Computed values

Within N12, Ru4Co2MnNi (Amm2) (remark: doubtful; another spin order may be lower) is found to have a net magnetic moment of 1.47 μB per formula unit. Within r²SCAN, La2ScMg (P4/mmm, #123) is found to have a net magnetic moment of 0.00 μB per formula unit. MnAl2Si (P42nm, #102) was studied in r²SCAN, where its magnetic moment equals 0.00 μB per formula unit. CaLa3Mg5 (I41/amd, #141) was studied in r²SCAN (remark: the magnetic order is undecided), where its net moment per formula unit equals 0.00 μB. Within r²SCAN+rVV10, CsPd3Bi2 (P-3m1, #164) is found to have a total spin moment per formula unit of 0.00 μB. NaF3 (R-3m, #166) was studied in GGA-PBE, where its net magnetic moment equals 0.00 μB/formula unit. Sr2FeRuO6 (Fm-3m) was studied in OFR2 (remark: other calculations of this phase find no net moment), where its net magnetic moment equals 4.57 μB per formula unit. Within r²SCAN+rVV10, Li6Cd5SnSb4 (P1, #1) is found to have a magnetic moment of 0.00 μB/formula unit. Within AM05, Zr3VRu4 (Im-3m, #229) (remark: another spin order may be lower) is found to have a magnetic moment per formula unit of 0.64 μB. LiAgCrO4 (Cmcm, #63) was studied in r²SCAN, where its total spin moment per formula unit equals 0.00 μB. Within r²SCAN, Ti6CuGa (P-4m2, #115) (remark: the magnetic order is undecided) is found to have a net magnetic moment of 0.15 μB per formula unit. Within rSCAN, CoV2RuO6 (R3, #146) (remark: doubtful; another spin order may be lower) is found to have a magnetic moment of 5.00 μB per formula unit.